First-principles data

crystal, space group, functional, magnetic moment [μB/formula unit]
FeNi2Ir, Pmmn, r2SCAN meta-GGA, 5.38